Simulation summary

We ran r2SCAN+rVV10 on rhombohedral Cs1 Cu1 K4 Sb2 [#166] and found that its effective mass of holes in the a–b plane is 1.7 m₀ and its hole mass parallel to the c-axis is 0.77 m₀.
When Ce3UN6 [R-3] is calculated with r2SCAN, the effective mass of holes in the a–b plane is 5.9 m₀ and the hole mass parallel to the c-axis is 6.6 m₀.